Simulation summary

We ran PET-OMat-S (machine-learned potential) on FeLiO4Pd2 in C2/m, no. 12 and found that its conventional cell volume (Z = 2) is 180.5 Å³ and its volume per atom is 11.28 Å³.

We ran GGA-PBE on Ta4Co2B in Fd-3m and found that its conventional cell volume (112 atoms) is 1624 Å³.

When α-GaLiO2 is calculated with SevenNet-0 (machine-learned potential), the conventional cell volume (hexagonal axes) is 110.2 Å³ and the number of atoms in the cell is 12.

We ran r²SCAN on Ni5O8 in R-3m, no. 166 and found that its conventional cell volume (hexagonal axes) is 379.1 Å³ and its number of formula units Z is 3.

When sphalerite (SZn) is calculated with PBE+D3(BJ), the conventional cell volume is 155.7 Å³ and the number of formula units Z is 4.

We ran optB86b-vdW on SnAl7 in P4/mmm and found that its conventional cell volume is 144.2 Å³ and its number of atoms in the cell is 8.

When Cs3TeO4H in P-43m is calculated with mBEEF, the conventional cell volume is 253.7 Å³, the number of atoms in the cell is 9 and the volume per atom is 28.19 Å³.

When C4H4As8 in P21/c, no. 14 is calculated with r²SCAN+D3(BJ), the conventional cell volume (32 atoms) is 571.5 Å³.

When Ta2VSi2Ge in Cmmm is calculated with r²SCAN, the conventional cell volume (12 atoms) is 180.9 Å³ and the volume per atom is 15.07 Å³.

When CaO4Sc2 in P21/m, no. 11 is calculated with MACE-MPA-0 (machine-learned potential), the conventional cell volume is 187.6 Å³ and the number of atoms in the cell is 14.

We ran GGA-PBEsol on B3GaP4 in Cm, no. 8 and found that its conventional cell volume is 215.9 Å³ and its number of atoms in the cell is 16.

When beta-CoSn3 is calculated with r²SCAN, the conventional cell volume (Z = 16) is 1347 Å³ and the volume per atom is 21.04 Å³.